Calculated properties

Crystal & Symmetry & Theory & Calculated G0W0+BSE optical gap [eV] & G0W0-BSE energy of the first direct exciton [eV] & Calculated exciton binding energy included in the optical gap [eV] \\
\hline
Na6MgTi3Si2O24P4 & No. 1 & G0W0 with the Bethe-Salpeter equation (from r2SCAN) & 4.12 & 4.14 & 1.52 \\
Sr2GaTaO6 & I4/m & G0W0 with the Bethe-Salpeter equation (from r2SCAN) & 5.43 & 5.43 & 0.94 \\
layered Ti3Li2O7 & - & G0W0 with the Bethe-Salpeter equation (from r2SCAN) & 4.35 & 4.42 & 0.84 \\